monoclinic TiMo4Ru [C2/m]
functional: PBEsol+DMFT
γ_el: 12.558 mJ/(mol K²)

Li3Cr2PaSe6 [C2/m]
functional: DFT (r2SCAN)
energy above the convex hull: 18 meV/atom
cohesive energy: 4.03 eV per atom
electronic DOS g(E_F): 0.27 per eV per atom
unrenormalised electronic heat capacity coefficient: 7.7 mJ/(mol K²)
ρ: 5.59 g/cm^3
formation energy per atom including spin-orbit coupling: -1.264 eV per atom

cubic Ni2Al [Fd-3m]
functional: PBEsol+DMFT
γ_el: 11.859 mJ/(mol K²)

orthorhombic HfTaV [Imma]
functional: PBEsol+DMFT
γ_el: 20.655 mJ/(mol K²)

cubic Li2RhGa [F-43m]
functional: PBEsol+DMFT
γ_el: 3.148 mJ/(mol K²)

CrFe4Co10Ge5 [R-3m]
functional: DFT (r2SCAN)
energy above the convex hull: 0.0 meV/atom
cohesive energy: 4.63 eV per atom
electronic DOS g(E_F): 0.20 per eV per atom
unrenormalised electronic heat capacity coefficient: 9.6 mJ/(mol K²)
ρ: 8.82 g/cm^3

Pb2CuAuO4 [P4/mmm], on the lattice of Ba2CuAuO4
functional: PBEsol+DMFT
remark: doubtful: the run may have ended in a false, metastable or unconverged electronic or spin state
γ_el: 12.408 mJ/(mol K²)

orthorhombic TaCr2B4 [Immm]
functional: PBEsol+DMFT
γ_el: 19.215 mJ/(mol K²)

NiPd2Te4 [C2/m]
functional: DFT (r2SCAN)
energy above the convex hull: 34 meV/atom
cohesive energy: 3.41 eV per atom
electronic DOS g(E_F): 0.48 per eV per atom
unrenormalised electronic heat capacity coefficient: 7.98 mJ/(mol K²)
ρ: 8.33 g/cm^3
formation energy per atom including spin-orbit coupling: -0.273 eV per atom

stoichiometric Pd20Sb7
functional: DFT (r2SCAN)
volume change on formation from the elements: -13.8 %
heat of formation (ΔH_form): -1169 kJ/mol
energy above the convex hull of competing phases: -30 kJ/mol
modulus of elasticity in tension: 85.3 GPa
bulk modulus: 152 GPa
modulus of elasticity in shear: 30 GPa

Y4SnAsTe2 [P2/m]
functional: r²SCAN+rVV10
energy above the convex hull: 16 meV/atom
cohesive energy: 5.14 eV per atom
electronic DOS g(E_F): 0.26 per eV per atom
unrenormalised electronic heat capacity coefficient: 4.88 mJ/(mol K²)
ρ: 5.91 g/cm^3
formation energy per atom including spin-orbit coupling: -1.524 eV per atom

orthorhombic Sc2AuZn3 [Fmmm]
functional: DFT (r2SCAN)
energy above the convex hull: 1 meV/atom
cohesive energy: 3.19 eV per atom
electronic DOS g(E_F): 0.46 per eV per atom
unrenormalised electronic heat capacity coefficient: 6.48 mJ/(mol K²)
ρ: 7.67 g/cm^3
formation energy per atom including spin-orbit coupling: -0.552 eV per atom

Ti3Sn [Cmcm]
functional: PBEsol+DMFT
γ_el: 10.564 mJ/(mol K²)

monoclinic CePu2Br8 [Cm]
functional: r²SCAN+U
energy above the convex hull: 28 meV/atom
electronic DOS g(E_F): 1.28 per eV per atom
unrenormalised electronic heat capacity coefficient: 33.1 mJ/(mol K²)
ρ: 5.76 g/cm^3
N(E_F) including spin-orbit coupling: 1.23 per eV per atom

high-temperature GeS2
functional: r²SCAN+rVV10
lattice vibrational entropy at 50 K: 12.6 J/(mol K)
lattice vibrational entropy at 100 K: 31.8 J/(mol K)
lattice vibrational entropy at 200 K: 64.2 J/(mol K)
lattice vibrational entropy at 298 K: 88.8 J/(mol K)
lattice vibrational entropy at 600 K: 137.1 J/(mol K)
lattice vibrational entropy at 1000 K: 174.6 J/(mol K)
measured: GeS2 (phase not stated): standard entropy 87.4 J/(mol K) (298 K)

tetragonal MnNi2PdN [P4/mmm]
functional: DFT (r2SCAN)
energy above the convex hull: 0.0 meV/atom
cohesive energy: 4.55 eV per atom
electronic DOS g(E_F): 0.57 per eV per atom
unrenormalised electronic heat capacity coefficient: 6.65 mJ/(mol K²)
ρ: 8.62 g/cm^3

hexagonal SrLaPd4In2 [P-6m2]
functional: DFT (r2SCAN)
energy above the convex hull: 14 meV/atom
cohesive energy: 4.13 eV per atom
electronic DOS g(E_F): 0.46 per eV per atom
unrenormalised electronic heat capacity coefficient: 8.72 mJ/(mol K²)
ρ: 8.03 g/cm^3

cubic Li4Al3Ge3O12Cl [P-43n]
functional: DFT (r2SCAN)
Cv (T = 50 K): 53 J/(mol K)
Cv (T = 100 K): 154 J/(mol K)
Cv (T = 200 K): 308 J/(mol K)
Cv (T = 298 K): 400 J/(mol K)
Cv (T = 600 K): 515 J/(mol K)
Cv (T = 1000 K): 550 J/(mol K)

a-S55Te38Ge7
functional: r²SCAN+rVV10
remark: a learned potential made the glass
phonon entropy at room temperature: 4.73 k_B per atom
phonon zero-point energy: 31.9 meV/atom

orthorhombic VFe4Rh [Cmmm]
functional: DFT (r2SCAN)
energy above the convex hull: 0.0 meV/atom
cohesive energy: 4.97 eV per atom
electronic DOS g(E_F): 0.62 per eV per atom
unrenormalised electronic heat capacity coefficient: 8.70 mJ/(mol K²)
ρ: 8.28 g/cm^3

monoclinic VNi2Ir8 [C2/m]
functional: DFT (r2SCAN)
energy above the convex hull: 48 meV/atom
cohesive energy: 6.61 eV per atom
electronic DOS g(E_F): 0.91 per eV per atom
unrenormalised electronic heat capacity coefficient: 23.5 mJ/(mol K²)
ρ: 19.1 g/cm^3
formation energy per atom including spin-orbit coupling: -0.166 eV per atom

tetragonal Fe2Co2NiIrGa2 [P-4m2]
functional: DFT (r2SCAN)
energy above the convex hull: 36 meV/atom
cohesive energy: 4.83 eV per atom
electronic DOS g(E_F): 0.33 per eV per atom
unrenormalised electronic heat capacity coefficient: 6.24 mJ/(mol K²)
ρ: 10.46 g/cm^3
formation energy per atom including spin-orbit coupling: -0.295 eV per atom

trigonal CaZn2N2 [P-3m1]
functional: DFT (r2SCAN)
Cv (T = 50 K): 16.0 J/(mol K)
Cv (T = 100 K): 48.0 J/(mol K)
Cv (T = 200 K): 87.0 J/(mol K)
Cv (T = 298 K): 104.0 J/(mol K)
Cv (T = 600 K): 118.5 J/(mol K)
Cv (T = 1000 K): 122.5 J/(mol K)

Ca54Ti21Zr18Ni7 metallic glass
functional: DFT (r2SCAN)
remark: a learned potential made the glass; the alloy has partly unmixed
electronic DOS g(E_F): 1.1 per eV per atom
unrenormalized Sommerfeld coefficient γ: 3.2 ×10⁻⁴ k_B/K per atom

hexagonal YNi3Ga2 [P6/mmm]
functional: DFT (r2SCAN)
energy above the convex hull: 9 meV/atom
cohesive energy: 4.52 eV per atom
electronic DOS g(E_F): 0.50 per eV per atom
unrenormalised electronic heat capacity coefficient: 7.02 mJ/(mol K²)
ρ: 7.65 g/cm^3

CaMnCoP2 [I-4m2]
functional: DFT (r2SCAN)
energy above the convex hull: 99 meV/atom
cohesive energy: 4.19 eV per atom
electronic DOS g(E_F): 0.32 per eV per atom
unrenormalised electronic heat capacity coefficient: 3.75 mJ/(mol K²)
ρ: 4.44 g/cm^3

monoclinic Ti6Ni5Rh [C2/m]
functional: DFT (r2SCAN)
energy above the convex hull: 46 meV/atom
cohesive energy: 5.17 eV per atom
electronic DOS g(E_F): 0.96 per eV per atom
unrenormalised electronic heat capacity coefficient: 27.1 mJ/(mol K²)
ρ: 6.98 g/cm^3

monoclinic CoCu2 [P2/m]
functional: PBEsol+DMFT
γ_el: 41.76 mJ/(mol K²)

monoclinic Ni3Pt2B2 [C2/m]
functional: DFT (r2SCAN)
energy above the convex hull: 35 meV/atom
cohesive energy: 5.62 eV per atom
electronic DOS g(E_F): 0.42 per eV per atom
unrenormalised electronic heat capacity coefficient: 6.93 mJ/(mol K²)
ρ: 13.33 g/cm^3
formation energy per atom including spin-orbit coupling: -0.229 eV per atom

triclinic VFeIrNi [P-1]
functional: PBEsol+DMFT
γ_el: 20.188 mJ/(mol K²)

tetragonal Sc3RuPt2 [P4/mmm]
functional: DFT (r2SCAN)
energy above the convex hull: 7 meV/atom
cohesive energy: 6.08 eV per atom
electronic DOS g(E_F): 0.33 per eV per atom
unrenormalised electronic heat capacity coefficient: 4.68 mJ/(mol K²)
ρ: 10.12 g/cm^3
formation energy per atom including spin-orbit coupling: -1.110 eV per atom

tetragonal Cu2AuAl [P4/mmm]
functional: DFT (r2SCAN)
energy above the convex hull: 23 meV/atom
cohesive energy: 3.92 eV per atom
electronic DOS g(E_F): 0.28 per eV per atom
unrenormalised electronic heat capacity coefficient: 2.68 mJ/(mol K²)
ρ: 10.66 g/cm^3
formation energy per atom including spin-orbit coupling: -0.238 eV per atom